compound, symmetry, theory, vibrational frequency with the highest IR intensity [1/cm], intensity of the strongest infrared line [km/mol], total infrared absorption intensity [km/mol], "ωLO,max [1/cm]"
tribarium tungstate, P21/c, r2SCAN, 295, 1520, 11262, 666
LiTbO2, Pnma, r2SCAN, 245, 856, 2851, 704
lithium manganese hydroxysulfate, P21/c, r2SCAN+U and HSE06, 1106, 811, 5256, 3590
barium cobalt vanadate, I41/acd, r2SCAN+U and HSE06, 759, 4067, 10332, 904
Bi2Sn2S5, P-3m1, r2SCAN+rVV10 and r2SCAN, 62, 6562, 9566, 254
CaAl2SiO6, C2, r2SCAN, 951, 791, 7393, 1074
Ba3ZnTa2O9, P-3m1, r2SCAN, 214, 3523, 16755, 812
Sr2(PO4)I, P21/c, r2SCAN, 1007, 794, 3924, 1119
BaCu2SiSe3S, P1, r2SCAN+rVV10 and r2SCAN, 393, 402, 1729, 518
Ga2GeO4F2, Pnma, r2SCAN, 701, 661, 4927, 856
CaCu2O3, Cmmm, r2SCAN and HSE06, 555, 1108, 3399, 713
KLaPdO3, C2/m, r2SCAN, 607, 1120, 3967, 689